At the r²SCAN level, RbCuF3 (I4/mcm) shows an E above hull of 0.0 meV/atom, an E_coh per atom of 3.84 eV/atom and a D_calc of 4.82 g/cc.

At the r²SCAN level, rhombohedral potassium hexafluoroiodate (R-3, rhombohedral) shows an E above hull of 29 meV/atom, an E_coh per atom of 2.94 eV/atom, a D_calc of 3.72 g/cc and an energy of formation including the spin-orbit interaction of -2.004 eV/atom.

At the r2SCAN+rVV10 level, K2PdBi2 (Cmcm) shows an E above hull of 0.0 meV/atom, an E_coh per atom of 2.73 eV/atom, a D_calc of 6.00 g/cc and an energy of formation including the spin-orbit interaction of -0.447 eV/atom.

According to r²SCAN, monoclinic Li4GdSbO6 (C2, monoclinic) has an E above hull of 60 meV/atom, an E_coh per atom of 4.82 eV/atom, a D_calc of 5.07 g/cc and an energy of formation including the spin-orbit interaction of -2.320 eV/atom.

As measured, SnF4 (I4/mmm) has a cohesive energy of 3.69 eV per atom (heats of formation) and a formation enthalpy of -1188 kJ/mol, or -2.463 eV/atom (298.15 K). As measured, SnF4 (tetragonal, I4/mmm) has a density of 4.78 g/cm³ (298 K). At the r²SCAN level, SnF4 (I41/amd) shows an E above hull of 7 meV/atom, an E_coh per atom of 3.97 eV/atom, a D_calc of 5.48 g/cc and an energy of formation including the spin-orbit interaction of -2.610 eV/atom.

At the r2SCAN+U level, monoclinic VSi2O6 (C2/c, monoclinic) shows an E above hull of 62 meV/atom and a D_calc of 3.30 g/cc.

According to r2SCAN+rVV10, KTlCu2Br4 (I222) has an E above hull of 53 meV/atom, an E_coh per atom of 3.04 eV/atom, a D_calc of 4.94 g/cc and an energy of formation including the spin-orbit interaction of -0.837 eV/atom.

At the r2SCAN+rVV10 level, monoclinic NaAg2TcF8 (P2/m, monoclinic) shows an E above hull of 46 meV/atom, an E_coh per atom of 3.84 eV/atom and a D_calc of 4.76 g/cc.

At the r2SCAN+rVV10 level, Rb3YNp2S6 (C2/m) shows an E above hull of 0.0 meV/atom, an E_coh per atom of 4.94 eV/atom, a D_calc of 4.99 g/cc and an energy of formation including the spin-orbit interaction of -1.948 eV/atom.

According to r2SCAN+rVV10, monoclinic Ra2AcAg5S6 (C2/m, monoclinic) has an E above hull of 0.0 meV/atom, an E_coh per atom of 4.19 eV/atom, a D_calc of 6.79 g/cc and an energy of formation including the spin-orbit interaction of -1.224 eV/atom.

According to r²SCAN, cubic Ba4CePu3O12 (Im-3m, cubic) has an E above hull of 46 meV/atom, an E_coh per atom of 6.11 eV/atom, a D_calc of 7.84 g/cc and an energy of formation including the spin-orbit interaction of -3.340 eV/atom.

At the r2SCAN+U level, monoclinic V2O4(OH) (C2/m, monoclinic) shows an E above hull of 30 meV/atom and a D_calc of 3.24 g/cc.